According to PBEsol, for its lowest face, Ti₁₆Ga₇C₈Cl (space group P-6m2, no. 187) has a surface energy of 0.29 J/m² and a work function of 4.25 eV.
According to r2SCAN with HSE06 band edges, interstitial O in SrCa4O5 (space group C2/m) (in the growth that favours it most) has a formation energy with Fermi level in mid gap of 1.99 eV.
At the r2SCAN level, Ba3SiO5 (space group P-43m) shows a gap slope with pressure of 17.4 meV/GPa, a calculated gap slope with log volume of -1.42 eV, a calculated least direct gap slope with log volume of -1.42 eV and a hydrostatic bulk modulus of 81.4 GPa.
According to PET-OMAD-S (machine-learned potential), SrIn₂P₂ (space group R-3m, no. 166) has an elastic constant C44 of 38.19 GPa, a Poisson's ratio (Hill average) of 0.224, a longitudinal speed of sound in a polycrystal of 4.571 km/s, a transverse speed of sound in a polycrystal of 2.727 km/s and an elastic Debye temperature of 304.4 K.
At the r2SCAN+SOC level, n-type carriers in Cs₂HgO₂ (space group I4/mmm, no. 139) shows a highest power factor over relaxation time (300 K) of 24 ×10¹⁰ W/(m K² s), a highest power factor over relaxation time (600 K) of 57 ×10¹⁰ W/(m K² s) and a highest power factor over relaxation time (900 K) of 74 ×10¹⁰ W/(m K² s).
At the r2SCAN+rVV10 level, CaCdBr₄ (space group C2/m, no. 12) shows an energy above hull of 12 meV/atom, a cohesive energy of 3.24 eV/atom and a density of 4.30 g/cm³.
At the PET-OMAD-S (machine-learned potential) level, MgHgGe₂As₄ (space group I-4, no. 82) (+1.2% uniaxial strain along [001]) shows an energy relative to the unstrained cell of 0.432 meV/atom and a uniaxial stress, positive in tension of 0.477 GPa.
At the PBEsol level, the (110) facet of BaPdSi (space group P2₁3, no. 198) shows a surface energy of 0.9 J/m2.
At the r2SCAN+rVV10 level, C₁₂H₁₂N₄NiO₄ (space group Fddd, no. 70) shows a shear modulus of 4.6 GPa, a Young's modulus of 12.8 GPa, a Poisson ratio of 0.41, a density of 1.70 g/cm³, a hydrostatic bulk modulus of 23.4 GPa and a universal anisotropy index of 11.
According to r2SCAN, LiBaBO₃ (space group P2₁/c, no. 14) (at 300 K) has a lattice thermal conductivity within one 100 nm grain (a) of 1.3 W/(m K), a lattice thermal conductivity within one 100 nm grain (b) of 1.5 W/(m K) and a lattice thermal conductivity within one 100 nm grain (c) of 1.5 W/(m K).
At the r2SCAN level, Ca4LaS5 (space group I4/mmm) shows a nearest neighbours (Ca–S) of 2.83 Å and a nearest neighbours (La–S) of 2.87 Å.
At the r2SCAN level, KCa3RhO6 (space group R-3c) shows a quadrupole coupling size (O) of 5.44 MHz and a highest NQR line (O) of 1.56 MHz.
At the r2SCAN level, HfNiRh2 (space group P4/mmm) shows a resistivity times mean free path along worst axis of 11.5 ×10⁻¹⁶ Ω m² and a spin polarisation of current of -21 %.
According to r2SCAN, Ti₆As₂O (space group C2/m, no. 12) has an elastic constant (C11) of 249 GPa, an elastic constant (C12) of 107 GPa, an elastic constant (C13) of 107 GPa, an elastic constant (C22) of 234 GPa, an elastic constant (C23) of 123 GPa and an elastic constant (C33) of 269 GPa.
At the r2SCAN level, Ba2InTe4 (space group P21/m) shows a volume of 39 Å³/atom.
According to r2SCAN, Na3Ca3GaP4 (space group P63mc) (at 300 K) has a median free path (heat carriers) of 30 nm, a median speed (heat carriers) of 3.0 km/s and a median lifetime (heat carriers) of 9.7 ps.